Crystal; Space group; Method; Remark; Result
rhombohedral barium titanate; #160; MACE-MPA-0 (machine-learned potential); -; "conventional cell volume (hexagonal axes) 202.2 Å³; number of formula units Z 3"
AlCoGe; #129; r2SCAN meta-GGA; -; unit cell volume (Z = 2) 87.34 Å³
Ba2CrO6Ru; #186; r2SCAN meta-GGA; -; unit-cell volume (20 atoms) 266.4 Å³
CsYSe2; P63/mmc; DFT (PBE); -; unit cell volume (8 atoms) 263.2 Å³
CuAlGaO4; Imma; r2SCAN meta-GGA; doubtful: the cells may differ in a second way, such as a distortion that only some of them made, so their differences needn't come from the stated change; unit-cell volume (Z = 4) 273.7 Å³
Hg2S2Se3Te5Zn8; #5; DFT-LDA; -; "unit cell volume 980.5 Å³; number of formula units Z 2"
ReSSe; R3m; DFT-LDA; -; "conventional cell volume (hexagonal axes) 159.7 Å³; number of atoms in the cell 9"
ordered TiGe0.5Si1.5; #129; r2SCAN meta-GGA; -; "volume of the unit cell 174.8 Å³; number of atoms in the cell 12"
Bi2O4Zn; #135; r²SCANh; -; "unit cell volume 449.7 Å³; number of formula units Z 4"
ClCu2HLa4PdSi3; #160; r2SCAN meta-GGA; -; unit cell volume (hexagonal axes, Z = 3) 766.4 Å³
Rh5WZn4; #123; r2SCAN meta-GGA; -; "cell volume V 135.4 Å³; number of atoms in the cell 10"
Au4GeSn3Sr2; #115; r2SCAN meta-GGA; -; "unit cell volume 243.7 Å³; number of formula units Z 1"
chalcocyanite (copper sulfate); -; r²SCAN+D3; -; unit cell volume (Z = 4) 268.6 Å³
Li6Mg3Tl; #11; r2SCAN meta-GGA; -; unit-cell volume (Z = 2) 394.2 Å³
GeTa2Ti; #63; HSE06 hybrid DFT; -; "unit cell volume 264.6 Å³; number of formula units Z 4"
Br3Cl3Na2Te; #8; HSE12; -; cell volume V (18 atoms) 580.2 Å³
GdMgTl2; #225; DFT-LDA; -; "cell volume V 384.0 Å³; number of formula units Z 4; volume per atom 24.00 Å³"
CuAu-ordered GaInSb2; -; DFT (PBE); -; "unit-cell volume 132.5 Å³; number of formula units Z 1; volume per atom 33.11 Å³"
FeIMnSe2; #160; r²SCAN+rVV10; -; "unit cell volume (hexagonal axes) 384.8 Å³; number of formula units Z 3"
K4Ba10CuNb15O50; P2/m; r2SCAN meta-GGA; -; cell volume V (Z = 1) 1194 Å³
I4MnPb; #10; r²SCAN+rVV10; -; conventional cell volume (6 atoms) 227.6 Å³
ordered Sn0.0625Ge0.75Si0.1875; #156; BEEF-vdW; -; "unit cell volume 386.9 Å³; number of atoms in the cell 16; volume per atom 24.18 Å³"
CdCu2SeSiTe3; #8; r²SCAN0+SOC; -; "volume of the conventional unit cell 423.2 Å³; number of formula units Z 2"
Al5Ni4Ti; #123; MACE-MPA-0 (machine-learned potential); -; unit-cell volume (10 atoms) 128.2 Å³